[DFT-r2SCAN] SrAu₃Ge (space group #129): formation enthalpy = -0.56 eV atom⁻¹
[optPBE-vdW] HfPdGe (space group P31m), Bi substituting for Ge (next to 6 Hf and 3 Pd), 1 in 9 (remark: doubtful: it includes the strain energy of another functional's geometry): ΔE_sub = 2.03 eV
[DFT-r2SCAN] Ca₂In₃Ga (space group #25): mean atoms-in-molecules (AIM) charge on Ca = 1.35 e, mean atoms-in-molecules (AIM) charge on In = -0.66 e, mean atoms-in-molecules (AIM) charge on Ga = -0.71 e
[DFT-r2SCAN] Fe₄Co (space group #69): lightness (L*) = 78, colour parameter a* = 1, CIELAB b* = 2, chroma (C*_ab) = 3
[r2SCAN+SOC] Li4SBr2 (space group P4122): valence-band spin splitting = 0.00 meV, conduction-band spin splitting = 0.00 meV
[dielectric-dependent PBE0] Ga₀.₈La₀.₂O₁.₀₉N₀.₂₇ on GaN (remark: a learned potential made the glass): theoretical insulator band gap = 3.984 eV
[SevenNet-0 (machine-learned potential)] MgZn₃S₂TeSe (space group #6): G_VRH = 18.04 GPa, E_VRH = 48.64 GPa, largest normal-mode wavenumber at the simulation cell's Brillouin-zone center = 307.7 cm^-1, energy of mixing ΔE_mix (reference states: MgZn₃S₂Te₂ and MgZn₃S₂Se₂, both in space group Pm) = -4.843 meV/atom, Poisson's ratio (Hill) = 0.348, aggregate compressional wave velocity V_P = 4.269 km s⁻¹
[r2SCAN+U] Ca6Co3RhO12 (space group P-1): m*_DOS (electrons) = 4.2 m_e, N_C (300 K) = 2.1e+20 cm^-3, ΔE to next CB (same spin) = 0.03 eV, energy of the opposite-spin conduction band minimum above the CBM = 2.67 eV, hole mass = 5.0 m_e, m_dh* = 3.1 m_e
[DFT-r2SCAN] Mg15Bi (space group P-6m2): Bi 6s PDOS at E_F (states/eV/Bi atom) = 0.010, Bi 6p PDOS at E_F (states/eV/Bi atom) = 0.41
[DFT-r2SCAN] MgRh₄Zn₃ (space group #166): elastic constant C11 = 294 GPa, elastic constant C12 = 124 GPa, elastic constant C13 = 106 GPa, elastic constant C33 = 316 GPa, elastic constant C44 = 67.4 GPa, elastic constant C14 = -22.8 GPa
[DFT-r2SCAN] Cu₆Se₂S (space group #12): 3d-projected electron count per Cu site in the occupied bands = 9.8, occupied Cu 3d band centre relative to E_F = -3.09 eV, 4p-projected electron count per Se site in the occupied bands = 4.8, occupied Se 4p band centre relative to E_F = -4.12 eV, 3p-projected electron count per S site in the occupied bands = 5.0, occupied S 3p band centre relative to E_F = -5.16 eV
[DFT-HSE06] K4Zn2SnSi (space group Amm2): theoretical band gap = 0.69 eV